DFT results

- CaTiN2 (P4/nmm): r2SCAN meta-GGA principal component of the electric field gradient at the calcium site 0.58 ×10²¹ V/m², Ca quadrupolar asymmetry parameter η_Q 0.00, magnitude of the Ca quadrupole coupling constant 0.577 MHz, highest pure quadrupole resonance frequency of calcium 0.124 MHz, principal component of the electric field gradient at the titanium site 0.53 ×10²¹ V/m², Ti quadrupolar asymmetry parameter η_Q 0.00
- Y2IrZn (P21/m): r2SCAN meta-GGA principal component of the electric field gradient at the zinc site 6.30 ×10²¹ V/m², Zn quadrupolar asymmetry parameter η_Q 0.49, magnitude of the Zn quadrupole coupling constant 18.6 MHz, highest pure quadrupole resonance frequency of zinc 5.34 MHz
- Y2PdZn3Ga4 (P-4m2): r2SCAN meta-GGA principal component of the electric field gradient at the yttrium site 3.09 ×10²¹ V/m², Y quadrupolar asymmetry parameter η_Q 0.29, principal component of the electric field gradient at the palladium site -2.56 ×10²¹ V/m², Pd quadrupolar asymmetry parameter η_Q 0.00, magnitude of the Pd quadrupole coupling constant 40.8 MHz, highest pure quadrupole resonance frequency of palladium 12.2 MHz
- Hf2TiPd3 (Cmmm): r2SCAN meta-GGA principal component of the electric field gradient at the hafnium site 3.62 ×10²¹ V/m², Hf quadrupolar asymmetry parameter η_Q 0.37, magnitude of the Hf quadrupole coupling constant 295 MHz, highest pure quadrupole resonance frequency of hafnium 62.4 MHz, principal component of the electric field gradient at the titanium site -1.57 ×10²¹ V/m², Ti quadrupolar asymmetry parameter η_Q 0.83
- Pd3Se4 (Fd-3m): r2SCAN meta-GGA principal component of the electric field gradient at the selenium site 3.06 ×10²¹ V/m², Se quadrupolar asymmetry parameter η_Q 0.00
- BaSm2Sc2O7 (P42/mnm): r2SCAN meta-GGA principal component of the electric field gradient at the barium site -11.8 ×10²¹ V/m², Ba quadrupolar asymmetry parameter η_Q 0.54, magnitude of the Ba quadrupole coupling constant 67.3 MHz, highest pure quadrupole resonance frequency of barium 35.2 MHz, principal component of the electric field gradient at the scandium site 2.48 ×10²¹ V/m², Sc quadrupolar asymmetry parameter η_Q 0.33
- Ni2RhSb6 (P-31m): r2SCAN meta-GGA principal component of the electric field gradient at the nickel site 1.01 ×10²¹ V/m², Ni quadrupolar asymmetry parameter η_Q 0.00, magnitude of the Ni quadrupole coupling constant 3.94 MHz, highest pure quadrupole resonance frequency of nickel 1.97 MHz, principal component of the electric field gradient at the rhodium site -3.60 ×10²¹ V/m², Rh quadrupolar asymmetry parameter η_Q 0.00
- La2GdMg3Pt2Au (Amm2): r2SCAN meta-GGA principal component of the electric field gradient at the lanthanum site -3.67 ×10²¹ V/m², La quadrupolar asymmetry parameter η_Q 0.89, magnitude of the La quadrupole coupling constant 18.3 MHz, highest pure quadrupole resonance frequency of lanthanum 3.58 MHz, principal component of the electric field gradient at the gadolinium site -7.31 ×10²¹ V/m², Gd quadrupolar asymmetry parameter η_Q 0.41